Calculated properties

crystal	symmetry	theory	average plasma frequency ω$_{p}$ [eV]
NaSn$_{2}$As$_{2}$	R$\bar{3}$m, no. 166	r²SCAN+rVV10, from the Fermi surface	2.75
Ca$_{2}$Cu$_{2}$I	P6$_{3}$/mmc, no. 194	r²SCAN, from the Fermi surface	3.89
NaCa$_{3}$N	P3m1, no. 156	PBEsol, from the Fermi surface	2.95
Ca3Ge3H2	Cmcm	r²SCAN+rVV10, from the Fermi surface	3.11
PaAs	Fm-3m	r²SCAN, from the Fermi surface	2.44
TaPtTe$_{5}$	Cmcm, no. 63	r²SCAN+rVV10, from the Fermi surface	3.07
Y$_{2}$RuSi$_{2}$	C2/m, no. 12	r²SCAN, from the Fermi surface	2.14
LiRh$_{2}$Si	Fm$\bar{3}$m, no. 225	r²SCAN, from the Fermi surface	6.74